Computed values

When SrBiO₅N (Cm) is calculated with r²SCAN, the stiffness matrix element C46 is 0.8 GPa. When C₁₂H₁₂CdI₂N₂ (C2/c) is calculated with r2SCAN+rVV10, the stiffness matrix element C11 is 14.1 GPa, the stiffness matrix element C12 is 5.6 GPa, the stiffness matrix element C13 is 13.0 GPa, the stiffness matrix element C22 is 34.7 GPa, the stiffness matrix element C23 is 5.8 GPa and the stiffness matrix element C33 is 20.2 GPa. We ran r²SCAN on CrSc₂TeO₈ (Cmmm) and found that its stiffness matrix element C11 is 487 GPa, its stiffness matrix element C12 is 25.6 GPa, its stiffness matrix element C13 is 162 GPa, its stiffness matrix element C22 is 343 GPa, its stiffness matrix element C23 is 98.5 GPa and its stiffness matrix element C33 is 410 GPa. When intermetallic SrAu₂ZnSn (I4̄m2) is calculated with r²SCAN, the stiffness matrix element C11 is 93.6 GPa, the stiffness matrix element C12 is 47.9 GPa, the stiffness matrix element C13 is 69.6 GPa, the stiffness matrix element C33 is 101 GPa, the stiffness matrix element C44 is 25.2 GPa and the stiffness matrix element C66 is 16.3 GPa. When LaRhSe3 (Pnma) is calculated with r²SCAN, the stiffness matrix element C11 is 111 GPa, the stiffness matrix element C12 is 57.7 GPa, the stiffness matrix element C13 is 71.2 GPa, the stiffness matrix element C22 is 178 GPa, the stiffness matrix element C23 is 54.5 GPa and the stiffness matrix element C33 is 117 GPa. When CsKCl₂O₈ (R3̄m) is calculated with r²SCAN, the stiffness matrix element C11 is 25.2 GPa, the stiffness matrix element C12 is 12.5 GPa, the stiffness matrix element C13 is 14.2 GPa, the stiffness matrix element C33 is 17.4 GPa, the stiffness matrix element C44 is 11.0 GPa and the stiffness matrix element C14 is 3.7 GPa. We ran r²SCAN on rubidium triborate (P2₁2₁2₁) and found that its stiffness matrix element C11 is 33.2 GPa, its stiffness matrix element C12 is 2.9 GPa, its stiffness matrix element C13 is 25.2 GPa, its stiffness matrix element C22 is 80.4 GPa, its stiffness matrix element C23 is 13.0 GPa and its stiffness matrix element C33 is 37.4 GPa. We ran r2SCAN+rVV10 on C₂₆H₂₈CdN₄O₈ (P1̄) and found that its stiffness matrix element C24 is 0.8 GPa, its stiffness matrix element C25 is 1.8 GPa, its stiffness matrix element C26 is 1.5 GPa, its stiffness matrix element C34 is -8.0 GPa, its stiffness matrix element C35 is 6.2 GPa and its stiffness matrix element C36 is -2.2 GPa. When In2Te2S (Imm2) is calculated with r2SCAN+rVV10, the stiffness matrix element C11 is 55.7 GPa, the stiffness matrix element C12 is 6.6 GPa, the stiffness matrix element C13 is 16.7 GPa, the stiffness matrix element C22 is 74.2 GPa, the stiffness matrix element C23 is 17.5 GPa and the stiffness matrix element C33 is 26.1 GPa. When intermetallic La₁₁Ni₄In₉ (Cmmm) is calculated with r²SCAN, the stiffness matrix element C44 is 33.7 GPa, the stiffness matrix element C55 is 37.8 GPa and the stiffness matrix element C66 is 23.1 GPa. When LiGdSeS (R3m) is calculated with r²SCAN, the stiffness matrix element C11 is 101 GPa, the stiffness matrix element C12 is 31.4 GPa, the stiffness matrix element C13 is 21.3 GPa, the stiffness matrix element C33 is 68.0 GPa, the stiffness matrix element C44 is 16.2 GPa and the stiffness matrix element C14 is -7.7 GPa. We ran r²SCAN on YCo5P2 (Immm) and found that its stiffness matrix element C44 is 59.2 GPa, its stiffness matrix element C55 is 146 GPa and its stiffness matrix element C66 is 113 GPa. When the calcium manganese iridium germanide CaMnIrGe₂ (I4̄m2) is calculated with r²SCAN, the stiffness matrix element C11 is 168 GPa, the stiffness matrix element C12 is 65.7 GPa, the stiffness matrix element C13 is 72.2 GPa, the stiffness matrix element C33 is 168 GPa, the stiffness matrix element C44 is 60.9 GPa and the stiffness matrix element C66 is 59.9 GPa. We ran r²SCAN on MgZnO2 (Pna21) and found that its stiffness matrix element C11 is 206 GPa, its stiffness matrix element C12 is 115 GPa, its stiffness matrix element C13 is 103 GPa, its stiffness matrix element C22 is 203 GPa, its stiffness matrix element C23 is 103 GPa and its stiffness matrix element C33 is 185 GPa. When SnBe₂SiP₄ (I4̄) is calculated with r²SCAN, the stiffness matrix element C11 is 152 GPa, the stiffness matrix element C12 is 56.2 GPa, the stiffness matrix element C13 is 56.8 GPa, the stiffness matrix element C33 is 151 GPa, the stiffness matrix element C44 is 76.7 GPa and the stiffness matrix element C66 is 77.5 GPa. We ran r2SCAN+rVV10 on C₂H₁₂Cl₂N₈O₁₀Sr (P1̄) and found that its stiffness matrix element C45 is -2.1 GPa, its stiffness matrix element C46 is -0.9 GPa and its stiffness matrix element C56 is 1.0 GPa. When the zirconium tantalum silicide Zr₅TaSi₄ (P4/m) is calculated with r²SCAN, the stiffness matrix element C16 is -1.0 GPa. When the lanthanum copper manganese oxide La₄CuMn₃O₁₂ (P1̄) is calculated with r2SCAN+U, the stiffness matrix element C24 is -2.4 GPa, the stiffness matrix element C25 is -0.9 GPa, the stiffness matrix element C26 is 6.4 GPa, the stiffness matrix element C34 is -1.8 GPa, the stiffness matrix element C35 is 4.1 GPa and the stiffness matrix element C36 is 0.4 GPa. When Y3AlC (Pm-3m) is calculated with r²SCAN, the stiffness matrix element C11 is 185 GPa, the stiffness matrix element C12 is 33.2 GPa and the stiffness matrix element C44 is 65.7 GPa. We ran r2SCAN+rVV10 on intermetallic AgZnBi (C2/m) and found that its stiffness matrix element C46 is 0.4 GPa. When intermetallic AgAuAl (Cmcm) is calculated with r²SCAN, the stiffness matrix element C44 is 41.9 GPa, the stiffness matrix element C55 is 34.6 GPa and the stiffness matrix element C66 is 52.1 GPa. We ran r2SCAN+U on the lanthanum zinc manganese oxide La₂ZnMnO₆ (C2/m) and found that its stiffness matrix element C44 is 50.7 GPa, its stiffness matrix element C55 is 79.0 GPa, its stiffness matrix element C66 is 25.9 GPa, its stiffness matrix element C15 is -19.0 GPa, its stiffness matrix element C25 is -3.0 GPa and its stiffness matrix element C35 is -12.9 GPa. We ran r2SCAN+U on AgMnP₂O₈ (P1̄) and found that its stiffness matrix element C45 is 12.9 GPa, its stiffness matrix element C46 is 10.9 GPa and its stiffness matrix element C56 is 22.1 GPa. When CoNiPt4 (P4/mmm) is calculated with r²SCAN, the stiffness matrix element C11 is 432 GPa, the stiffness matrix element C12 is 128 GPa, the stiffness matrix element C13 is 188 GPa, the stiffness matrix element C33 is 312 GPa, the stiffness matrix element C44 is 110 GPa and the stiffness matrix element C66 is 67.5 GPa.